{"compound": "fcc Pd", "method": "GFN1-xTB (tight binding)", "unit-cell volume [Å³]": 63.27, "number of atoms in the cell": 4}
{"compound": "Au6Rh2Ti", "space_group": "No. 71", "method": "PET-OMat-S (machine-learned potential)", "cell volume [Å³]": 301.0, "number of atoms in the cell": 18, "volume per atom [Å³]": 16.72}
{"compound": "Sc3AsTe2", "space_group": "No. 12", "method": "DFT (r2SCAN)", "unit cell volume (24 atoms) [Å³]": 572.6}
{"compound": "AgSn4", "space_group": "Ccce", "method": "DFT (PBEsol)", "cell volume V (Z = 4) [Å³]": 499.1, "volume per atom [Å³]": 24.96}
{"compound": "Sn3CGe2", "space_group": "Cm", "method": "DFT (r2SCAN)", "conventional cell volume (Z = 4) [Å³]": 578.6, "volume per atom [Å³]": 24.11}
{"compound": "alpha-Ta2C", "method": "DFT (r2SCAN)", "unit cell volume (Z = 1) [Å³]": 41.53, "volume per atom [Å³]": 13.84}
{"compound": "Li3SbS4", "space_group": "Pmn21", "method": "DFT (r2SCAN)", "volume of the conventional unit cell (16 atoms) [Å³]": 351.2}
{"compound": "NiBa2OF5", "space_group": "No. 15", "method": "PBE+U", "unit cell volume (36 atoms) [Å³]": 561.2, "volume per atom [Å³]": 15.59}
{"compound": "MgN2H6Br2", "space_group": "No. 62", "method": "r2SCAN+rVV10", "unit cell volume (44 atoms) [Å³]": 549.1, "volume per atom [Å³]": 12.48}
{"compound": "HgTe", "space_group": "No. 216", "method": "LAK", "unit-cell volume (Z = 4) [Å³]": 303.8, "volume per atom [Å³]": 37.97}
{"compound": "Al3Li2NaSb2Te2Br2", "space_group": "No. 26", "method": "r2SCAN+rVV10", "unit cell volume (24 atoms) [Å³]": 703.2}
{"compound": "K2MnSe2", "space_group": "Ibam", "method": "hybrid DFT (HSE06)", "cell volume [Å³]": 616.0, "number of atoms in the cell": 20, "volume per atom [Å³]": 30.80}